monoclinic Zr₂TiNi₄As₄ (No. 6) by r2SCAN => energy above the ground-state hull 28 meV/atom, energy of cohesion 5.02 eV per atom, DOS(EF) 0.19 per eV per atom, bare linear specific-heat coefficient γb 5.0 mJ/(mol K²), mass density 7.44 g/cm^3
trigonal BaIr₂O₆ (No. 162) by r2SCAN => energy above the ground-state hull 21 meV/atom, energy of cohesion 5.11 eV per atom, DOS(EF) 0.10 per eV per atom, bare linear specific-heat coefficient γb 2.16 mJ/(mol K²), mass density 7.55 g/cm^3, ΔHf (incl. SOC) -1.451 eV per atom
tetragonal HfZrPd (No. 123) by r2SCAN => energy above the ground-state hull 0.0 meV/atom, energy of cohesion 5.89 eV per atom, DOS(EF) 0.57 per eV per atom, bare linear specific-heat coefficient γb 4.02 mJ/(mol K²), mass density 10.6 g/cm^3, ΔHf (incl. SOC) -0.505 eV per atom
orthorhombic Mg₃ZnGa₂ (No. 65) by r2SCAN => energy above the ground-state hull 63 meV/atom, energy of cohesion 2.15 eV per atom, DOS(EF) 0.32 per eV per atom, bare linear specific-heat coefficient γb 4.44 mJ/(mol K²), mass density 4.26 g/cm^3
orthorhombic La₃Au₂Zn (No. 65) by r2SCAN => energy above the ground-state hull 39 meV/atom, energy of cohesion 4.02 eV per atom, DOS(EF) 0.70 per eV per atom, bare linear specific-heat coefficient γb 9.96 mJ/(mol K²), mass density 9.05 g/cm^3, ΔHf (incl. SOC) -0.686 eV per atom
monoclinic Sc₃ZrSn (No. 11) by r2SCAN => energy above the ground-state hull 55 meV/atom, energy of cohesion 4.56 eV per atom, DOS(EF) 0.68 per eV per atom, bare linear specific-heat coefficient γb 7.95 mJ/(mol K²), mass density 5.00 g/cm^3, ΔHf (incl. SOC) -0.357 eV per atom
BaEu (P4/nmm) by r2SCAN => energy above the ground-state hull 22 meV/atom, energy of cohesion 2.09 eV per atom, DOS(EF) 0.83 per eV per atom, bare linear specific-heat coefficient γb 3.90 mJ/(mol K²), mass density 4.38 g/cm^3
trigonal Cr₅Se₈ (No. 164) by r2SCAN => energy above the ground-state hull 23 meV/atom, energy of cohesion 3.68 eV per atom, DOS(EF) 0.28 per eV per atom, bare linear specific-heat coefficient γb 8.7 mJ/(mol K²), mass density 5.62 g/cm^3
triclinic MgAg₄Au₂ (No. 1) by r2SCAN => energy above the ground-state hull 45 meV/atom, energy of cohesion 3.03 eV per atom, DOS(EF) 0.27 per eV per atom, bare linear specific-heat coefficient γb 4.48 mJ/(mol K²), mass density 11.61 g/cm^3, ΔHf (incl. SOC) -0.165 eV per atom
monoclinic YSc₂In₃Te₆ (No. 12) by r2SCAN+rVV10 => energy above the ground-state hull 25 meV/atom, energy of cohesion 4.01 eV per atom, DOS(EF) 0.09 per eV per atom, bare linear specific-heat coefficient γb 2.4 mJ/(mol K²), mass density 5.73 g/cm^3, ΔHf (incl. SOC) -1.026 eV per atom
tetragonal La₂Ni₄IrSn₃ (No. 115) by r2SCAN => energy above the ground-state hull 102 meV/atom, energy of cohesion 4.79 eV per atom, DOS(EF) 0.82 per eV per atom, bare linear specific-heat coefficient γb 19.4 mJ/(mol K²), mass density 9.05 g/cm^3, ΔHf (incl. SOC) -0.456 eV per atom
orthorhombic Y₂ScAl₂ (No. 71) by r2SCAN => energy above the ground-state hull 31 meV/atom, energy of cohesion 4.27 eV per atom, DOS(EF) 0.55 per eV per atom, bare linear specific-heat coefficient γb 6.45 mJ/(mol K²), mass density 3.63 g/cm^3
monoclinic RhAg₂Ga₈ (No. 12) by r2SCAN => energy above the ground-state hull 67 meV/atom, energy of cohesion 3.19 eV per atom, DOS(EF) 0.27 per eV per atom, bare linear specific-heat coefficient γb 6.9 mJ/(mol K²), mass density 7.54 g/cm^3
ScTaCo2 (P4/mmm) by r2SCAN => energy above the ground-state hull 0.0 meV/atom, energy of cohesion 5.64 eV per atom, DOS(EF) 0.50 per eV per atom, bare linear specific-heat coefficient γb 4.76 mJ/(mol K²), mass density 9.47 g/cm^3, ΔHf (incl. SOC) -0.284 eV per atom
hexagonal CaPt₂In (No. 194) by r2SCAN => energy above the ground-state hull 84 meV/atom, energy of cohesion 4.78 eV per atom, DOS(EF) 0.39 per eV per atom, bare linear specific-heat coefficient γb 3.68 mJ/(mol K²), mass density 11.13 g/cm^3, ΔHf (incl. SOC) -0.772 eV per atom
tetragonal Ba₂PdPt₃Zn₄ (No. 115) by r2SCAN => energy above the ground-state hull 19 meV/atom, energy of cohesion 3.80 eV per atom, DOS(EF) 0.26 per eV per atom, bare linear specific-heat coefficient γb 6.2 mJ/(mol K²), mass density 9.86 g/cm^3, ΔHf (incl. SOC) -0.659 eV per atom